{"formula": "Cs2AgF4", "sg": "Cmce", "xc": "optB86b-vdW", "remark": "in its own antiferromagnetic order", "magnetic moment per formula unit [μB]": 0.00}
{"formula": "HfMn2Ni9", "sg": "P4/mmm, tetragonal", "xc": "PBEsol", "total spin moment [μB/formula unit]": 8.81}
{"formula": "Ti3Ni3GaSi2", "sg": "P-62m", "xc": "r²SCAN", "magnetic moment [μB per formula unit]": 0.00}
{"formula": "Mg2MnCu3Bi3", "sg": "Imm2", "xc": "r²SCAN", "total magnetic moment [μB/formula unit]": 0.00}
{"formula": "Co4Fe3Ni", "sg": "P-6m2, hexagonal", "xc": "WC", "remark": "another spin order may be lower", "total magnetic moment [μB per formula unit]": 14.23}
{"formula": "monoclinic CrS", "xc": "LAK", "remark": "in its own antiferromagnetic order", "total spin moment [μB/formula unit]": 0.00}
{"formula": "CsLi3TiS4", "sg": "P-43m", "xc": "r2SCANh", "net moment per formula unit [μB]": 0.00}
{"formula": "MnPtTe2", "sg": "Pmma", "xc": "PBE", "remark": "another spin order may be lower", "total magnetic moment [μB/formula unit]": 3.11}
{"formula": "SiF4", "sg": "I-43m", "xc": "r2SCAN+rVV10", "magnetic moment per formula unit [μB]": 0.00}
{"formula": "L10 PdFe", "sg": "P4/mmm", "xc": "PBEsol", "net moment [μB per formula unit]": 3.24}
{"formula": "Sr2Bi2Sn3I10", "sg": "R-3m, rhombohedral", "xc": "r2SCAN+rVV10", "magnetic moment per formula unit [μB]": 0.00}
{"formula": "β-BaZn2As2", "sg": "I4/mmm, tetragonal", "xc": "HSEsol", "magnetic moment [μB per formula unit]": 0.00}
{"formula": "MgTcB4", "sg": "Pbam, orthorhombic", "xc": "r²SCAN", "remark": "the magnetic order is undecided", "net moment per formula unit [μB]": 0.22}
{"formula": "KSr5Ti4V2N12", "sg": "P4mm, tetragonal", "xc": "r²SCAN", "total magnetic moment [μB/formula unit]": 0.00}
{"formula": "Sr2FeMoO6", "sg": "P4/mmm, tetragonal", "xc": "TPSS", "remark": "doubtful; other calculations of this phase find no net moment", "magnetic moment [μB/formula unit]": 3.38}
{"formula": "Ag2HgSiSeS3", "sg": "Pmn21", "xc": "HSE06", "magnetic moment per formula unit [μB]": 0.00}